Calculated properties

[HSE06+SOC] monoclinic Zn(HSeO₃)₂·2H₂O (P2₁/c), mobile electrons: Seebeck coefficient (1e+18 cm⁻³ doping, 600 K) = -708 μV/K, Seebeck coefficient (1e+19 cm⁻³ doping, 600 K) = -510 μV/K, Seebeck coefficient (1e+20 cm⁻³ doping, 600 K) = -314 μV/K, Seebeck coefficient (1e+21 cm⁻³ doping, 600 K) = -132 μV/K
[PET-OMat-S (machine-learned potential)] trigonal TiMoSi₂C₄ (P3m1): shear modulus (VRH average) = 73.53 GPa, Young's modulus E in the Hill approximation = 195.2 GPa, elastic stiffness c11 = 318.2 GPa, elastic stiffness c12 = 113.8 GPa, elastic stiffness c13 = 115.5 GPa, elastic stiffness c33 = 373.8 GPa
[r2SCAN+rVV10] C17H16N2 (I41): electric field gradient V_zz at N = -8.50 ×10²¹ V/m², η_Q(N) = 0.34, magnitude of e²qQ/h at the N site = 4.20 MHz, highest N NQR frequency = 3.51 MHz
[HSE06+SOC] In₀.₄₃₇₅Al₀.₅₆₂₅As/AlP₀.₄₃₇₅Sb₀.₅₆₂₅ heterojunction, strained to AlAs₀.₅₆₂₅Sb₀.₄₃₇₅ (001): valence band lineup (In₀.₄₃₇₅Al₀.₅₆₂₅As measured from AlP₀.₄₃₇₅Sb₀.₅₆₂₅) = -0.253 eV, calculated bandgap of In₀.₄₃₇₅Al₀.₅₆₂₅As = 1.529 eV, calculated bandgap of AlP₀.₄₃₇₅Sb₀.₅₆₂₅ = 1.369 eV
[PET-OMat-S (machine-learned potential)] U2Rh2Ga (P4/mbm): elastic stiffness c44 = 38.07 GPa, Poisson's ratio ν_H in the Hill approximation = 0.398, polycrystalline longitudinal sound velocity = 3.607 km s⁻¹, transverse wave speed c_T in a polycrystalline solid = 1.484 km s⁻¹, Debye temperature from elastic constants = 185.1 K
[r2SCAN+SOC] tetragonal Mg₃NiPd₁₂ (P4/mmm): anisotropy constant K = 0.12 MJ/m³, MCA energy = 0.18 meV per magnetic atom, spin-only saturation magnetization μ₀M_s = 0.10 T
[r2SCAN+rVV10] Na2Sn3GeAs4 (Cm): calculated energy band gap = 0.00 eV
[r2SCAN meta-GGA] tetragonal EuMnSbF (P4/nmm): formation energy = -2.00 eV per atom
[r2SCAN+U] monoclinic PbMnF₄ (C2/c): energy above the convex hull = 7 meV per atom, mass per unit volume = 6.41 g/cc, SOC-corrected formation energy = -2.693 eV per atom
[r2SCAN+rVV10] monoclinic C₆H₂₄I₂N₄O₂ (P2₁/c): shortest H–O distance = 0.97 Å, shortest H–N distance = 1.02 Å, shortest C–H distance = 1.09 Å, shortest H–I distance = 2.52 Å
[r2SCAN meta-GGA] BaSrNi2Sn2 (Cm), +1.5% biaxial strain in the (001) plane: N(E) within ~0.2 eV of E_F = 0.593 states/eV per atom, strain energy per atom = 2.612 meV per atom, ⟨σ_∥⟩ (tension positive) = 1.061 GPa
[r2SCAN+U] orthorhombic Sr₂MnTiO₅ (Ima2): energy above the convex hull = 42 meV per atom, mass per unit volume = 4.82 g/cc